First-principles data

SrHgPaCl6 (P-31c)
functional: r2SCAN+rVV10
distance to the next valence band of its spin: 0.00 eV
distance to the valence top of the other spin: 0.81 eV

MnAsO4·H2O (C2/c)
functional: r2SCAN+U
distance to the next valence band of its spin: 0.00 eV

CuBaNaF6 (P312)
functional: r2SCAN
distance to the next valence band of its spin: 0.00 eV

RbCu2HfCl8 (P-1)
functional: r2SCAN+rVV10
distance to the next valence band of its spin: 0.28 eV

cubic CuLaO3
functional: r2SCAN
distance to the next valence band of its spin: 0.00 eV

PuYRb2O6 (Fm-3m)
functional: r2SCAN
distance to the next valence band of its spin: 0.00 eV

CrHgF5 (C2/c)
functional: r2SCAN+U
distance to the next valence band of its spin: 0.06 eV